When In3PdY3Si2 in P-62m is calculated with r2SCAN, the plasma frequency is 3.15 eV, the rms Fermi velocity is 4.59 ×10⁵ m/s, the resistivity times mean free path is 24.1 ×10⁻¹⁶ Ω m², the lowest plasma frequency is 2.71 eV, the highest plasma frequency is 3.35 eV and the resistivity times mean free path along best axis is 21.8 ×10⁻¹⁶ Ω m². We ran r2SCAN on a neutral N vacancy defect (Vac_{N}) in B1 zirconium nitride (at the N-rich extreme) and found that its unrelaxed formation energy is 3.73 eV and its change of net moment is 0.0 μB. When Al7Pd16Hf6 in Fm-3m is calculated with r2SCAN, the energy of formation is -0.9 eV per atom. When Pt on Si's site next to interstitial Si in diamond cubic Si in Fd-3m is calculated with HSE06 (remark: Pt_Si–Si_i(+1) has rearranged away from the named sites), the binding energy (positive if they attract) (Pt_Si(0) + Si_i(+1) → Pt_Si–Si_i(+1)) is 3.23 eV. When anticotunnite lithium oxide (biaxial ε∥ = -2.4%, (001) plane) is calculated with r2SCAN+D3(BJ)-ATM, the theoretical band gap is 7.1 eV. In experiments on unstrained Li2O (Fm-3m), the band gap is 8.0 eV (single crystal). We ran r2SCAN on CoRhAs in P4/nmm and found that its largest spin moment within a sphere is 0.76 μB. We ran PET-OMat-S (machine-learned potential) on Y3AgPd2Si2Ge in Amm2 and found that its shear modulus (Hill average) is 45.06 GPa, its Young's modulus (Hill average) is 116.7 GPa, its highest zone-centre vibration of the computed cell is 290.3 cm⁻¹, its energy of mixing from Y3Ag3Si2Ge and Y3Pd3Si2Ge in the P-62m structure is 2.888 meV/atom, its Poisson's ratio (Hill average) is 0.295 and its longitudinal speed of sound in a polycrystal is 4.789 km/s. When the (100) surface of Na2FrAsS4 in I-42m (14.4 Å thin film) is calculated with PBEsol, the surface electron affinity is 3.7 eV.